Simulation summary

Crystal & Symmetry & Theory & Result \\
\hline
ZrWS2Te2 & P-6m2 & rVV10 & volume of the unit cell (Z = 1) 140.2 Å³ \\
potassium calcium iodide (KCaI3) & P4/mbm & PW91 & unit cell volume 447.1 Å³; number of atoms in the cell 10 \\
GdFeO3-type TiYO3 & - & r²SCAN0 & cell volume 228.6 Å³; number of atoms in the cell 20 \\
Al2Ga4PSb2As3 & P1 & r2SCAN meta-GGA & unit-cell volume 291.3 Å³; number of atoms in the cell 12; volume per atom 24.28 Å³ \\
Ni2YLaO6 & P4/mmm & SevenNet-0 (machine-learned potential) & unit cell volume 110.8 Å³; number of formula units Z 1 \\
Al2Hf4CN & P-3m1 & DFT (PBE) & volume of the conventional unit cell (8 atoms) 130.2 Å³ \\
hexagonal InFeO3 & P63/mmc & r²SCAN+U & volume of the conventional unit cell (10 atoms) 118.2 Å³ \\
La2GeI2 & P-3m1 & r²SCAN+rVV10 & volume of the conventional unit cell (5 atoms) 188.4 Å³ \\
TaHf2ZrSi4 & Pmmm & DFT (PBEsol) & unit cell volume 134.0 Å³; number of atoms in the cell 8 \\
BiInSb2Te6 & Imm2 & PET-OMat-S (machine-learned potential) & unit cell volume (20 atoms) 663.6 Å³ \\
NiCaPH & P63mc & MACE-MPA-0 (machine-learned potential) & unit cell volume 120.0 Å³; number of atoms in the cell 8 \\
AlGa3NP3 & Pmm2 & PET-MAD-S 1.6 (machine-learned potential) & unit cell volume (Z = 1) 142.2 Å³ \\